DFT results

Within r2SCAN meta-GGA, Ba₆Nb₂O₁₁ in P1, No. 1 is found to have a shear modulus of 37.2 GPa, a Young's modulus of 97.8 GPa, a Poisson ratio of 0.31, a density of 5.86 g/cm³, a hydrostatic bulk modulus of 85.8 GPa and a universal anisotropy index of 0.13. In the lab, Ba6Nb2O11 (phase not stated) shows a density of 5.98 g/cm³ (given as specific gravity).